Formula & Space group & Method & Remark & Result \\
\hline
Hg3SSeTe & P3m1 & Stillinger-Weber (force field) & - & conventional cell volume (Z = 1) 172.4 Å³ \\
HfTiSi & I4/mmm & DFT (PBE) & - & conventional cell volume 206.9 Å³; number of atoms in the cell 12 \\
ZrGe3S2Se6 & Pm & rVV10 & - & conventional cell volume (Z = 1) 289.1 Å³ \\
In2GaAsSb2 & I-4m2 & DFT (r2SCAN) & - & conventional cell volume 369.8 Å³; number of atoms in the cell 12 \\
MnFe2Si & P4/mmm & DFT (r2SCAN) & doubtful & conventional cell volume 47.07 Å³; number of atoms in the cell 4; volume per atom 11.77 Å³ \\
Sr2ThAg2S5 & C2/m & hybrid DFT (HSE06) & - & conventional cell volume 490.0 Å³; number of atoms in the cell 20 \\
MoP2 & P-6m2 & DFT (r2SCAN) & - & conventional cell volume (3 atoms) 49.24 Å³; volume per atom 16.41 Å³ \\
WGaCl6 & F-43m & r2SCAN+SOC & - & conventional cell volume 904.2 Å³; number of formula units Z 4; volume per atom 28.26 Å³ \\
Sc2Rh4Pt2B & I4/mmm & DFT (PBEsol) & - & conventional cell volume (18 atoms) 253.7 Å³ \\
NbVS4 & Cmm2 & r2SCAN+rVV10 & - & conventional cell volume 228.2 Å³; number of formula units Z 2; volume per atom 19.02 Å³ \\
vacancy-ordered double perovskite Rb2SeBr6 & - & DFT (PBE) & - & conventional cell volume 1279 Å³; number of atoms in the cell 36 \\
AgAu4Pd & P-6m2 & BLYP & - & conventional cell volume (Z = 1) 115.4 Å³ \\
KNa2InCl6 & R-3 & PET-OMAD-S+D3(BJ) (machine-learned potential) & - & conventional cell volume (hexagonal axes, 30 atoms) 793.5 Å³ \\
Sb2O3 & P2_1/c & r2SCAN+rVV10 & - & conventional cell volume 340.4 Å³; number of atoms in the cell 20; volume per atom 17.02 Å³ \\
Ca6Si2Bi & Immm & DFT (r2SCAN) & - & conventional cell volume 1077 Å³; number of formula units Z 4; volume per atom 29.92 Å³ \\
chalcopyrite AgInS2 & I-42d & DFT (r2SCAN) & - & conventional cell volume (16 atoms) 393.2 Å³ \\
BaCuNpSe4 & P2_1/m & r2SCAN+rVV10 & - & conventional cell volume 353.8 Å³; number of atoms in the cell 14 \\
CdHgTe2 & P-4m2 & PBE+D3(BJ) & - & conventional cell volume 140.3 Å³; number of formula units Z 1; volume per atom 35.08 Å³ \\
MgHg2S3 & Immm & DFT (PBEsol) & - & conventional cell volume 234.7 Å³; number of formula units Z 2 \\
BaPtTe & P213 & r2SCAN+rVV10 & - & conventional cell volume 358.8 Å³; number of atoms in the cell 12 \\
In4Al3Sb3As4 & R3m & DFT (r2SCAN) & - & conventional cell volume (hexagonal axes) 1207 Å³; number of atoms in the cell 42 \\
GaAl4P4As & Cm & hybrid DFT (HSE06) & - & conventional cell volume 418.0 Å³; number of formula units Z 2; volume per atom 20.90 Å³ \\
SrCaRhAgN & Pmmm & BEEF-vdW & - & conventional cell volume 108.1 Å³; number of atoms in the cell 5; volume per atom 21.63 Å³ \\
Li7CuFe2O10 & C2/m & r2SCAN+U & - & conventional cell volume 331.6 Å³; number of formula units Z 2 \\
RbHgInF6 & P312 & HISS+SOC & - & conventional cell volume 178.7 Å³; number of atoms in the cell 9; volume per atom 19.86 Å³ \\
Cs2AgLaF6 & Fm-3m & DFT (r2SCAN) & - & conventional cell volume (Z = 4) 851.2 Å³; volume per atom 21.28 Å³ \\
Sc4CN3 & Pm-3m & r2SCAN+D3(BJ) & - & conventional cell volume 92.58 Å³; number of atoms in the cell 8; volume per atom 11.57 Å³ \\
ScBi3Al2O9 & C2/m & DFT (PBEsol) & - & conventional cell volume 348.2 Å³; number of atoms in the cell 30 \\
Al3B5N8 & Imm2 & DFT (LDA) & - & conventional cell volume 303.5 Å³; number of atoms in the cell 32; volume per atom 9.484 Å³ \\
C17H15CuNO4 & P-1 & r2SCAN+rVV10 & - & conventional cell volume 723.5 Å³; number of atoms in the cell 76 \\
ScHf3C2S2 & P3m1 & MACE-MPA-0 (machine-learned potential) & - & conventional cell volume 119.8 Å³; number of atoms in the cell 8; volume per atom 14.97 Å³ \\
L10 NiCu & P4/mmm & DFT (r2SCAN) & - & conventional cell volume 21.73 Å³; number of atoms in the cell 2 \\